Calculated properties

TaMo3S8 (Pmm2, orthorhombic) by GFN1-xTB (tight binding) (remark: doubtful: it relaxed to a cell whose proportions differ from the given one's by over 8%) → unit cell volume (Z = 1) 208.9 Å³
Pt3Ga2Sn (P21/m, monoclinic) by r²SCAN → unit cell volume 217.4 Å³, number of formula units Z 2
CuAg3 (Pm-3m) by DFT-LDA → unit cell volume 59.55 Å³, number of atoms in the cell 4, volume per atom 14.89 Å³
LaFeIrSi2 (I-4m2, tetragonal) by MACE-MPA-0 (machine-learned potential) → unit cell volume 170.5 Å³, number of atoms in the cell 10
Pt2Si (Fm-3m, cubic) by TM → unit cell volume 182.5 Å³, number of atoms in the cell 12, volume per atom 15.21 Å³
RbH2PO4 (I-42d) by AM05 → unit cell volume (Z = 4) 433.0 Å³
CuPtO2 (Cmme) by r2SCAN+U → unit cell volume 380.8 Å³, number of formula units Z 8
TlInF2 (Imma) by r2SCAN+rVV10 → unit cell volume 314.4 Å³, number of formula units Z 4, volume per atom 19.65 Å³
AgAlHBr3 (P1) by PET-MAD-S 1.6 (machine-learned potential) → unit cell volume (Z = 1) 178.0 Å³
SiBiTe3 (P-31m, trigonal) by SevenNet-0+D3(BJ) (machine-learned potential) → unit cell volume (10 atoms) 314.5 Å³
NaLi2Cu3Te3 (Imm2) by HSE → unit cell volume (18 atoms) 363.1 Å³
La2Pd3CuZn4 (P-4m2, tetragonal) by r²SCAN → unit cell volume (10 atoms) 191.4 Å³